Pd4Pt4Ag [I4/mmm]
functional: hybrid DFT (HSE06)
unit cell volume (18 atoms): 274.0 Å³
volume per atom: 15.22 Å³

Sr3MgPt2 [P21/m]
functional: r²SCAN+rVV10
unit cell volume: 324.8 Å³
number of formula units Z: 2

AuSn [Pm-3m]
functional: DFT (PBEsol)
unit cell volume: 42.25 Å³
number of atoms in the cell: 2

Mn5NiSn2N2 [I4/mmm]
functional: DFT (r2SCAN)
unit cell volume (Z = 2): 268.6 Å³